crystal & functional & computed band gap of Mo$_{0.25}$W$_{0.75}$Te$_{2}$ [eV] & computed band gap of MoTeSe [eV] \\
\hline
MoTeSe/Mo$_{x}$W$_{1-x}$Te$_{2}$ (x = 0.25) heterobilayer & HSE06 with r2SCAN's spin-orbit shift & 1.22 & 1.59 \\